DFT results

[r2SCAN] hexagonal BaSn5 in P6/mmm: free-carrier plasma energy without interband screening = 6.55 eV, smallest principal value of unscreened ħω_p = 3.36 eV, lowest plasmon frequency = 11.92 eV, Q_LSP (−ε′/ε″) at 633 nm = 0.65, percentage of solar radiation absorbed by an opaque slab = 28 %